{"formula": "TaNiIr2", "sg": "P4/mmm", "xc": "DFT-r2SCAN", "magnitude of the Ni spin magnetic moment with spin-orbit coupling [Bohr magnetons]": 0.46, "magnitude of the Ir spin magnetic moment with spin-orbit coupling [Bohr magnetons]": 0.19, "total spin moment M_spin with spin–orbit coupling (SOC) [μB per formula unit]": 0.68}
{"formula": "YZrSbO6", "sg": "P-31c", "xc": "rSCAN", "remark": "doubtful: it includes the strain energy of another functional's geometry", "energy relative to the ordered P312 structure [meV/atom]": -3.101}
{"formula": "RuPtNi2", "sg": "P4/mmm", "case": "substitutional Au on the Pt site (AuPt), 1 in 8", "xc": "DFT-r2SCAN", "DOS within ~0.4 eV of E_F [states/eV per atom]": 1.150}
{"formula": "NbFe2Ir", "sg": "P4/mmm", "xc": "DFT-r2SCAN", "worst-axis ρ_0λ [×10⁻¹⁶ Ω m²]": 9.26}
{"formula": "ThNi2Ge2", "sg": "I4/mmm", "xc": "DFT-r2SCAN", "theoretical E_g [eV]": 0.0}
{"formula": "ScTa5C5", "sg": "C2/m", "xc": "DFT-r2SCAN", "elastic shear modulus [GPa]": 178, "Young's modulus (Y) [GPa]": 440}
{"formula": "BaHf(AsO4)2", "sg": "C2/m", "case": "hole carriers", "xc": "r2SCAN+SOC", "thermopower S with 1e+18 carriers/cm³ at 600 K [μV K⁻¹]": 794, "thermopower S with 1e+19 carriers/cm³ at 600 K [μV K⁻¹]": 596, "thermopower S with 1e+20 carriers/cm³ at 600 K [μV K⁻¹]": 398, "thermopower S with 1e+21 carriers/cm³ at 600 K [μV K⁻¹]": 202}
{"formula": "orthorhombic AlGaN2 (010) [wurtzite (10-10)] with a hexagonal Ti2AlC (0001) overlayer", "xc": "r2SCAN+rVV10 with HSE06 band edges", "remark": "this method failed a lab check: a barrier's change between two metals on one substrate", "Schottky barrier height for electrons [eV]": 1.60, "Schottky barrier height for holes [eV]": 2.79}
{"formula": "Ce2HS2F", "sg": "P-6m2", "xc": "DFT-r2SCAN", "magnetization M [Bohr magnetons per atom]": 0.3}
{"formula": "NbReSe4", "sg": "Pm", "xc": "r2SCAN+D3(BJ)", "m_e* [m0]": 0.70}
{"formula": "Rb2RuF8", "sg": "C2/m", "xc": "DFT-r2SCAN", "energy above the convex hull [meV/atom]": 43, "cohesion energy [eV/atom]": 3.60, "density [g/cm³]": 3.19}
{"formula": "F-43m CdSe(110) on F-43m GaSb(110)", "xc": "r2SCAN+rVV10 with dielectric-dependent hybrid r2SCAN band edges", "remark": "this method missed its lab check", "barrier height for electrons going from GaSb to CdSe [eV]": -0.45}
{"formula": "CaMgAuIn", "sg": "Amm2", "xc": "DFT-r2SCAN", "elastic constant C44 [GPa]": 28.4, "elastic constant C55 [GPa]": 23.4, "elastic constant C66 [GPa]": 47.5}
{"formula": "Sr5Sn2P6", "sg": "Pbam", "xc": "r2SCAN+SOC", "remark": "The undoped crystal's own electrons and holes change the coefficient by 10 μV/K or more up to 10¹⁸ per cm³ at 600 K and up to 10¹⁹ at 900 K, and the second set's often at heavier doping and lower temperature too. Those values hang on the gap, and on giving electrons and holes the same relaxation time. r2SCAN usually makes a gap too narrow. HSE06 gives these bands a gap of 1.02 eV", "intrinsic carrier concentration at 600 K [cm^-3]": 7.3e+16, "intrinsic carrier concentration at 900 K [cm^-3]": 1.3e+18}
{"formula": "NiAs-type manganese(II) selenide", "experimental value": "MnSe (Fm-3m): cohesive energy 680 kJ/mol (heats of formation); MnSe (cubic, Fm-3m): density 5.45 g/cm³ (298 K)", "xc": "DFT-r2SCAN", "density [g/cm³]": 5.63, "energy relative to competing phases [meV/atom]": 14, "cohesion energy [eV/atom]": 3.80}
{"formula": "amorphous Ge0.23Sb0.28P0.14Te0.35", "xc": "r2SCAN+rVV10", "remark": "a learned potential made the glass", "density [g/cm³]": 5.51}
{"formula": "MgHgTe2", "sg": "R3m", "xc": "AMSET (on r2SCAN's bands)", "μ_e in the photodiode [cm²/(V s)]": 865.3, "hole mobility in the photodiode [cm²/(V s)]": 73.1}
{"formula": "BaNi3Sb2", "sg": "C2/m", "xc": "DFT-r2SCAN", "N(E_F) [per eV per atom]": 0.60}
{"formula": "Sr2HfPtO6", "sg": "C2/m", "xc": "DFT-PBEsol", "static dielectric constant κ": 19}
{"formula": "La2ZnTi2O8", "sg": "P-4m2", "xc": "DFT-r2SCAN", "rms vibrational amplitude of lanthanum along a single axis at T = 298 K [angstrom]": 0.070, "rms vibrational amplitude of zinc along a single axis at T = 298 K [angstrom]": 0.091, "rms vibrational amplitude of titanium along a single axis at T = 298 K [angstrom]": 0.067, "rms vibrational amplitude of oxygen along a single axis at T = 298 K [angstrom]": 0.088}
{"formula": "K4ZnSb2", "sg": "R-3m", "case": "+2% biaxial strain in the (10-10) plane, other dimensions held", "xc": "DFT-HSE06", "remark": "without LO-TO splitting", "maximum zone-center phonon frequency (no LO-TO splitting) [1/cm]": 269}
{"formula": "α-sodium iridate", "xc": "RPBE", "remark": "without LO-TO splitting", "maximum zone-center phonon frequency (no LO-TO splitting) [1/cm]": 530}
{"formula": "YTaC2", "sg": "R-3m", "xc": "DFT-r2SCAN", "E_f [eV/atom]": -0.6}
{"formula": "C14H20O4", "sg": "P-1", "xc": "r2SCAN+rVV10", "energy offset between the first and second valence bands [eV]": 0.14}